Simulation summary

| Formula | Symmetry | Method | Result |
|---|---|---|---|
| HfTi2TaN4 | #10 | r2SCAN | size of the Ta NMR quadrupolar coupling CQ 126 MHz; highest pure quadrupole resonance frequency of tantalum 25.0 MHz |
| NASICON-type KZr2(AsO4)3 | - | r2SCAN | size of the Zr NMR quadrupolar coupling CQ 5.44 MHz; highest pure quadrupole resonance frequency of zirconium 1.63 MHz; electric field gradient Vzz at As 0.56 ×10²¹ V/m²; asymmetry parameter η of the As EFG tensor 0.81; size of the As NMR quadrupolar coupling CQ 4.23 MHz; highest pure quadrupole resonance frequency of arsenic 2.33 MHz |
| Sr2ZnSbAs | #36 | r2SCAN+rVV10 | size of the Sb NMR quadrupolar coupling CQ 130 MHz; highest pure quadrupole resonance frequency of antimony 36.1 MHz; electric field gradient Vzz at As 10.7 ×10²¹ V/m²; asymmetry parameter η of the As EFG tensor 0.67; size of the As NMR quadrupolar coupling CQ 80.6 MHz; highest pure quadrupole resonance frequency of arsenic 43.2 MHz |
| ZrTi2Pd4Sb4 | #121 | r2SCAN | size of the Ti NMR quadrupolar coupling CQ 1.89 MHz; highest pure quadrupole resonance frequency of titanium 0.405 MHz |
| Ni5Al2Ge | I4/mmm | r2SCAN | size of the Ge NMR quadrupolar coupling CQ 9.70 MHz; highest pure quadrupole resonance frequency of germanium 1.62 MHz |
| Zr2CoCu | #38 | r2SCAN | size of the Cu NMR quadrupolar coupling CQ 28.8 MHz; highest pure quadrupole resonance frequency of copper 14.4 MHz |
| SrCu3Ga2 | #63 | r2SCAN | size of the Ga NMR quadrupolar coupling CQ 14.7 MHz; highest pure quadrupole resonance frequency of gallium 7.83 MHz |
| NbNiTe5 | #63 | r2SCAN+rVV10 | size of the Nb NMR quadrupolar coupling CQ 22.7 MHz; highest pure quadrupole resonance frequency of niobium 3.63 MHz |
| NiVTe2 | Pmna | r2SCAN+rVV10 | size of the V NMR quadrupolar coupling CQ 2.97 MHz; highest pure quadrupole resonance frequency of vanadium 0.629 MHz |
| Rb2CuAgH4 | Fddd | r2SCAN | size of the Cu NMR quadrupolar coupling CQ 21.3 MHz; highest pure quadrupole resonance frequency of copper 10.7 MHz; electric field gradient Vzz at Ag -16.0 ×10²¹ V/m²; asymmetry parameter η of the Ag EFG tensor 0.06; electric field gradient Vzz at H -0.40 ×10²¹ V/m²; asymmetry parameter η of the H EFG tensor 0.86 |
| Cs3RbZn2F9 | P-3m1 | r2SCAN | size of the Zn NMR quadrupolar coupling CQ 3.75 MHz; highest pure quadrupole resonance frequency of zinc 1.12 MHz |
| C18H18N4O8S2Zn | #2 | r2SCAN+rVV10 | size of the S NMR quadrupolar coupling CQ 24.3 MHz; highest pure quadrupole resonance frequency of sulfur 12.3 MHz |